First-principles data

Crystal  Space group  Functional  Bulk modulus K [GPa]
BiZr2O2  I4/mmm, tetragonal  r2SCAN meta-GGA  142
ZrTaSb  I4/mmm, tetragonal  r2SCAN meta-GGA  141
MoNi3  Pm-3m, cubic  DFT (PBEsol)  246
Ti3CS3  P21/m, monoclinic  r2SCAN meta-GGA  89
Ti3Fe2Be  P4/mmm, tetragonal  r2SCAN meta-GGA  177
ScHfCoRu  P4mm, tetragonal  r2SCAN meta-GGA  148
CaAgZn2  R3m, rhombohedral  PET-MAD-S 1.6 (machine-learned potential)  42
Ba5Al5Bi  P-6m2, hexagonal  r2SCAN meta-GGA  31